{"compound": "Cr2O4F", "space_group": "C2/c, no. 15", "method": "HSE06 hybrid DFT", "calculated E_gap [eV]": 2.9}